{"formula": "Sr₄La₃Te₄Cl₆", "sg": "R3̄m", "xc": "DFT-r2SCAN", "magnetic moment per formula unit [μB]": 0.00}
{"formula": "Mg₆Ga₂O₉", "sg": "R3̄m", "xc": "DFT-r2SCAN", "magnetic moment [μB/formula unit]": 0.00}
{"formula": "nickel oxide", "sg": "Fm3̄m", "xc": "revTPSS", "remark": "not the ground state", "net magnetic moment [μB/formula unit]": 1.98}
{"formula": "SrZnMnSe₃", "sg": "Cmcm", "xc": "DFT-r2SCAN", "magnetic moment [μB per formula unit]": 0.00}
{"formula": "Ag₃HfTe₄", "sg": "P4̄3m", "xc": "r²SCAN+rVV10", "net magnetic moment [μB per formula unit]": 0.00}
{"formula": "PdPb", "sg": "Pm3̄m", "xc": "DFT-r2SCAN", "magnetic moment [μB per formula unit]": 0.00}
{"formula": "RbOs₂O₆ β-pyrochlore", "xc": "vdW-DF-cx", "total magnetic moment [μB per formula unit]": 0.00}
{"formula": "MnB₂O₄", "sg": "Ama2", "xc": "r²SCAN+U", "net magnetic moment [μB per formula unit]": 0.00}
{"formula": "LaMnSi₂", "sg": "Cmcm", "xc": "DFT-PBE", "total magnetic moment [μB/formula unit]": 1.89}
{"formula": "BaLaNiRuO₆", "sg": "Cm", "xc": "r²SCAN+U", "net magnetisation per formula unit [μ_B]": 0.00}
{"formula": "MgCdB2O5", "sg": "Pc", "xc": "DFT-r2SCAN", "total spin moment per formula unit [μB]": 0.00}
{"formula": "LiV4O4F", "sg": "P21/m", "xc": "r²SCAN+U", "magnetic moment [μB per formula unit]": 0.00}
{"formula": "CsLu₅Se₈", "sg": "Immm", "xc": "r²SCAN+rVV10", "net moment per formula unit [μB]": 0.00}
{"formula": "Mg₂MnGa₃", "sg": "Cmcm", "xc": "DFT-r2SCAN", "magnetic moment [μB per formula unit]": 0.00}
{"formula": "PtNi3", "sg": "P2/m", "xc": "LAK", "total spin moment per formula unit [μB]": 2.83}
{"formula": "HgIn₂Te₂", "sg": "R3̄m", "xc": "r²SCAN+rVV10", "magnetic moment [μB/formula unit]": 0.00}
{"formula": "Sr₃Pt₃Si", "sg": "C2/m", "xc": "DFT-r2SCAN", "total spin moment [μB/formula unit]": 0.00}
{"formula": "Co₄NiPt", "sg": "C2", "xc": "DFT-r2SCAN", "total spin moment per formula unit [μB]": 8.64}
{"formula": "Pb2MnFeO6", "sg": "P4/mmm", "xc": "DFT (LDA)", "remark": "another spin order may be lower", "net magnetic moment [μB/formula unit]": 5.99}
{"formula": "AgVCl₆", "sg": "C2/c", "xc": "r²SCAN+rVV10", "net magnetisation per formula unit [μ_B]": 0.00}
{"formula": "Ce₂CN₂O₂", "sg": "P3̄m1", "xc": "DFT-HSE06", "remark": "other calculations of this phase find no net moment", "net magnetic moment [μB per formula unit]": 2.00}
{"formula": "Zr₃Pd₄Sb₄", "sg": "I4̄2m", "xc": "r²SCANh", "total magnetic moment [μB/formula unit]": 0.00}
{"formula": "Pd13Ga2", "sg": "P-1", "xc": "DFT-r2SCAN", "total magnetic moment per formula unit [μB]": 0.00}
{"formula": "MnVP₂", "sg": "P3̄m1", "xc": "WC", "remark": "other calculations of this phase find no net moment", "total magnetic moment [μB per formula unit]": 1.17}
{"formula": "Sr₂MgBi₂", "sg": "Cmc2₁", "xc": "DFT-PBE", "total magnetic moment [μB/formula unit]": 0.00}
{"formula": "YBiRuO₆", "sg": "P3̄1c", "xc": "DFT-r2SCAN", "total magnetic moment per formula unit [μB]": 2.10}
{"formula": "Heusler-type trimanganese silicide", "xc": "DFT-r2SCAN", "total magnetic moment per formula unit [μB]": 3.00}
{"formula": "PtGaCrO₆", "sg": "P4₂nm", "xc": "DFT-r2SCAN", "net moment per formula unit [μB]": 1.00}
{"formula": "CrCo₄", "sg": "I4/m", "xc": "rMS-RPBEl", "remark": "doubtful", "magnetic moment [μB per formula unit]": 5.14}
{"formula": "half-Heusler TmPtSb", "xc": "DFT-PBEsol", "remark": "other calculations of this phase find no net moment", "net moment [μB/formula unit]": 1.62}
{"formula": "In3GaO6", "sg": "Pmmn", "xc": "DFT-r2SCAN", "total spin moment [μB/formula unit]": 0.00}
{"formula": "Tb2Te3", "sg": "Fddd", "xc": "DFT-r2SCAN", "remark": "4f moments left out", "magnetic moment [μB per formula unit]": 0.00}